Calculations on NiCu2GeP4 (space group P1) with r²SCAN+rVV10 yield a unit cell volume of 1238 Å³, a number of formula units Z of 10 and a volume per atom of 15.48 Å³.
With PBEsol, we obtain for CuGa3P2Se2 (space group P-4m2) a cell volume V (8 atoms) of 166.2 Å³.
Calculations on Ta3Zn (space group Pm-3n) with LDA yield a unit cell volume (Z = 2) of 129.9 Å³.
Calculations on RbS4SiY (space group P21) with r2SCAN yield a cell volume V (Z = 2) of 363.0 Å³.